rigid-ion Morse (force field) run on Ba3ZrTi2O9 (space group P4mm), (001) plane strained biaxially by -3.6% (remark: doubtful) finished: cell volume per atom = 13.0 A^3/atom
r²SCAN+U run on NaMn2O4 (space group Pmma) finished: highest magnetic moment on any atom = 3.34 Bohr magnetons, net magnetization = 0.00 T, energy of the lowest non-ferromagnetic order relative to the ferromagnetic state = -22 meV per magnetic atom
r²SCAN run on SrAcAlO4 (space group I4mm) finished: calculated energy gap = 3.70 eV
r²SCAN run on Mg26CoO27 (space group Fm-3m), (001) surface finished: surface formation energy = 1.08 J/m2
PBEsol run on ordered Mg2Sn0.25Ge0.75 (space group Pm-3m) finished: mass density = 3.276 g/cm3, average nearest-neighbour interatomic distance = 2.784 Å, cell parameter a = 6.457 Å, average nearest-neighbor distance around Ge (CN = 8) = 2.778 Å, average nearest-neighbor distance around Sn (CN = 8) = 2.851 Å
r²SCAN run on CsRbO (space group P2/m) finished: mass density = 4.06 g/cm3
HSE06 run on Ba6Ho3AlO12 (space group R-3) (remark: 4f levels left out) finished: calculated energy gap = 4.89 eV
PBEsol run on LaIrCd2 (space group Cmcm) finished: formation energy from the elements = -0.40 eV per atom
r²SCAN+U run on BaMoF6 (space group Fm-3m) (remark: the magnetic order is undecided) finished: magnetization M = 0.00 μB/atom
r²SCAN run on brannerite-type magnesium metavanadate (space group C2/m) finished: high-frequency dielectric constant = 4.67, minimum optical vibrational frequency = 158 cm^-1, wavenumber of the highest vibrational mode at the Brillouin zone center with TO–LO splitting = 1014 cm^-1, greatest of the three principal refractive indices = 2.35, largest principal value of Z*(V) = 6.54 e
PBEsol run on purple gold (AuAl2) finished: bulk modulus B = 115 GPa
r²SCAN run on NaBaP (space group P-62m) finished: mass density = 3.72 g/cm3, decomposition energy ΔEd (compound minus competing phases) = -72 meV per atom, E_coh = 3.15 eV per atom